Computed values

When ordered ZnS0.8Se0.2 (Imm2) is calculated with PET-OMat-S (machine-learned potential), the min. optical phonon freq. at Γ (imag. as negative) is 61.26 cm⁻¹, the mean phonon thermal conductivity κph at a temperature of 300 K is 16.41 W m-1 K-1 and the mean phonon thermal conductivity κph at 300 K, excluding phonon-isotope scattering is 17.27 W m-1 K-1.